According to DFT-r2SCAN, Ti3Ni4Si4 [Immm, #71] has an average Bader charge of Ti of 1.43 e, an average Bader charge of Ni of -0.69 e and an average Bader charge of Si of -0.38 e.
According to DFT-r2SCAN, paraelectric hexagonal YMnO3 [P63/mmc] has a bulk modulus of 174 GPa.
According to DFT-r2SCAN, a neutral Pt vacancy in Ca3Pt2Ga2 [Pbcm] (Pt-rich) has a formation energy of the unrelaxed defect of 2.78 eV and a variation of the total magnetic moment of 0.0 Bohr magnetons.
At the DFT-HSE06 level, MnSnTeO6 [P321] shows a cell volume per atom of 12.0 Å3/atom.
At the DFT-r2SCAN level, MgScIr4 [F-43m, #216] (uniaxial strain ε = +1% along [111]) shows a calculated VBM–CBM gap of 0.00 eV.
According to DFT-PBEsol, TaNi5 [Cmmm] has a lowest optical phonon frequency at Γ (imaginary shown as negative) of 151.7 1/cm.
According to r²SCAN shifted to the HSE06 gap with spin–orbit coupling, BaCa4Te5 [C2/m, #12] has a calculated absorption onset relative to the band gap of 0.90 eV, a lowest photon energy with direct absorption coefficient α_dir ≥ 10 μm⁻¹ of 3.19 eV, a direct optical absorption coefficient α at λ = 589 nm of 0.00 per μm and an ideal solar cell efficiency for a 0.5 μm thick absorber with direct absorption only of 4.5 %.
At the r²SCAN+rVV10 level, orthorhombic PdS2 [Pbca] shows a Pd a-axis RMS displacement at 298 K of 0.072 Å, an rms displacement of Pd along the b axis at 298 K of 0.072 Å, a r.m.s. amplitude of thermal vibration of Pd along the c-axis at T = 298 K of 0.146 Å, a S a-axis RMS displacement at 298 K of 0.082 Å, an rms displacement of S along the b axis at 298 K of 0.080 Å and a r.m.s. amplitude of thermal vibration of S along the c-axis at T = 298 K of 0.134 Å.
According to DFT-r2SCAN, Ni12Al3Ge [P4/mmm, #123] has a total magnetic moment per atom of 0.19 μB/atom.
According to r²SCAN+rVV10, CuGeSe3 [C2/m, #12] has a monolayer thickness between outermost atomic centers of 8.26 Å, a bulk layer spacing d of 9.86 Å and a shortest interlayer contact distance d_min of 3.69 Å.
According to r²SCAN+rVV10 shifted to the HSE06 gap, Tl3Tm3PaS8 [R-3m] has a n(0) of 2.40, an ion-clamped dielectric constant of 5.74, an index of refraction at 589 nm of 2.60, a birefringence in the long-wavelength limit of 0.022, a Δn at 589 nm of 0.084 and a lowest photon energy with direct absorption coefficient α_dir ≥ 1 μm⁻¹ of 1.87 eV.
At the DFT-r2SCAN level, Nb2Ru5Si [Pbam, #55] shows an average Bader volume of Nb of 11.8 Å³, an average Bader volume of Ru of 15.8 Å³ and an average Bader volume of Si of 11.6 Å³.
According to DFT-r2SCAN, the (210) surface plane of Mg8GaSb7F40 [P1, #1] has a surface formation energy of 0.36 J/m2.
At the DFT-r2SCAN level, CsNa3(NO3)4 [R32] shows a n(Cs 5p) per atom summed over filled states of 6.0, a cesium 5p band centre (filled states only, valence band top at zero) of -6.29 eV, a n(N 2p) per atom summed over filled states of 1.8, a nitrogen 2p band centre (filled states only, valence band top at zero) of -8.06 eV, a n(O 2p) per atom summed over filled states of 4.5 and an oxygen 2p band centre (filled states only, valence band top at zero) of -3.30 eV.
At the HISS level, MnGaSi [I4/mmm, #139] (under biaxial strain of -1% in the (001) plane) shows a cell volume per atom of 12.7 Å3/atom.
At the rVV10 level, CaThI4Br2 [C2, #5] (remark: doubtful) shows a hole eff. mass (directional harmonic avg.) of 1.226 m_0.
According to DFT-r2SCAN, HfC on BAs(001) has a γ_int of 1.16 J/m2.
According to DFT-r2SCAN, Ni5RuPt6 [Immm, #71] has an electric field gradient Vzz at Ru of -0.53 ×10²¹ V/m², an absolute value of the nuclear quadrupole coupling constant of ruthenium of 5.91 MHz and a highest Ru NQR frequency of 1.77 MHz.
According to r²SCAN0, CsSmGeSe4 [P2_12_12_1, #19] (geometry: r2SCAN-rVV10) (remark: 4f levels left out) has a calculated minimum direct energy gap of 3.54 eV. Measurements on CsSmGeSe4 (P212121) find a band gap of 2.2 eV (orthorhombic).
At the DFT-r2SCAN level, Nb7As4 [C2/m, #12] shows an average Bader charge of Nb of 0.80 e and an average Bader charge of As of -1.40 e.
According to DFT-r2SCAN, the (103) surface plane of AgInSbS4 [Imma, #74] (top layer half a plane of Sb, then 3 S) has an outward shift δz of outer Sb atoms with respect to mid-slab of -0.34 Å.
At the r²SCAN+rVV10 level, Ba3Sn2P4 [P2_1/c, #14] shows a n(Ba 5p) per atom summed over filled states of 6.0, a barium 5p band centre (filled states only, valence band top at zero) of -12.93 eV, a n(Sn 5s) per atom summed over filled states of 1.3, a tin 5s band centre (filled states only, valence band top at zero) of -7.81 eV, a n(Sn 5p) per atom summed over filled states of 2.4 and a n(P 3p) per atom summed over filled states of 4.4.
At the DFT-HSE06 level, the (101) surface plane of GeSiS4 [I-4, #82] (top layer half a plane of S, then S and Ge, from the bulk band edges) shows a surface electron affinity χ of 3.66 eV.
At the DFT-r2SCAN level, Zn_{Al} in Pt2CuAl [P4/mmm, #123] (1 of 8 replaced) shows an a-axis length of 3.967 Å, a length of lattice vector c of 3.496 Å, an avg. dopant–NN distance (12 neighbors) of 2.709 Å and an atomic volume change ΔΩ/Ω0 of 0.024 %.